Computed values

When W4Ag in I4/mmm is calculated with r2SCAN, the calculated band-gap energy is 0.00 eV. We ran r2SCAN on Li2SnF6 in P-31m and found that its V/N is 10.6 Å^3/atom. We ran r2SCAN on Mg2Zn6Ga in P-3m1 and found that its hyperbolic window width is 0.00 eV and its average interband ε₂ between 800 and 2500 nm is 70. When Hf6RhGa2 in P-62m is calculated with r2SCAN, the wavelength at the reflectance minimum is 450 nm and the reflectance at the dip is 49 %. When Ta4FeGe in P4/nbm is calculated with r2SCAN, the bulk modulus K is 210 GPa. When RbMnHfS3 in Cmcm is calculated with HSE06, the calculated spin-resolved band gap (one channel) is 2.09 eV. We ran r2SCAN with HSE06 band edges on interstitial Ge in ilmenite-type MgGeO3 in R-3 (in the growth that favours it most) (remark: further charges may be stable) and found that its E_form (E_F at midgap) is 4.22 eV. We ran r2SCAN with HSE06 band edges on Mg on the Sn site in MgSn2O5 in Cmcm (Δμ at the growth limit of lowest defect ΔH_f) (remark: further charges may be stable) and found that its E_form at the VBM (q = 0) is 2.71 eV, its E_form at the VBM (q = -1) is 4.50 eV and its E_form at the VBM (q = -2) is 6.70 eV. When ZrTi2Ru in Immm is calculated with r2SCAN, the zirconium 4d density of states at the Fermi energy per eV per zirconium atom is 0.70, the titanium 3d density of states at the Fermi energy per eV per titanium atom is 1.27 and the ruthenium 4d density of states at the Fermi energy per eV per ruthenium atom is 0.20. We ran r2SCAN on BiMg2HfO6 in R3 and found that its total spin moment (SOC included) is 1.00 μB per formula unit. When Cu7Co17O32 in P-4m2 is calculated with r2SCAN+U, the site magnetic moment (max.) is 2.47 μ_B, the μ_0M is 0.00 T and the E(lowest non-FM order) − E(FM) is -6 meV per magnetic atom. We ran r2SCAN on SrCa2Sn in Cmcm and found that its quadrupole asymmetry parameter for tin is 0.92. We ran r2SCAN+U on the (110) facet of Co3V2O8 in Cmc21 (top layer O, then half a layer of O and CoVO) and found that its energy of occupied surface states above the valence band maximum is 0.24 eV and its azimuthally averaged tensile surface stress is 0.6 N/m. We ran r2SCAN+rVV10 on C5FeSe5 in C2/c and found that its enthalpy of formation is 1.01 eV per atom. When CsCaYI6 in P-31c is calculated with r2SCAN+rVV10, the enthalpy of formation is -1.72 eV per atom. We ran r2SCAN + spin-orbit coupling on holes in CdPdF6 in R-3 (remark: The holes are so heavy that they may hop rather than move in bands, which the calculation assumes) and found that its absolute Seebeck coefficient S(T = 600 K) at doping level N = 1e+18 cm⁻³ is 829 uV/K, its absolute Seebeck coefficient S(T = 600 K) at doping level N = 1e+19 cm⁻³ is 631 uV/K, its absolute Seebeck coefficient S(T = 600 K) at doping level N = 1e+20 cm⁻³ is 432 uV/K and its absolute Seebeck coefficient S(T = 600 K) at doping level N = 1e+21 cm⁻³ is 233 uV/K.